Calculated properties

MgNi11 (space group P-3m1), transition: Curie by PBE force theorem, mean field -> mean-field Curie temperature by the force theorem 333 K
orthorhombic Mn3FeSb4 (space group Cmce), transition: Curie by PBE force theorem, mean field -> mean-field Curie temperature by the force theorem 559 K
Cu3Au-type MnNi3, transition: Curie by PBE force theorem, mean field -> mean-field Curie temperature by the force theorem 1111 K
hexagonal MnFeP (space group P-62m), transition: Curie by PBE force theorem, mean field -> mean-field Curie temperature by the force theorem 1193 K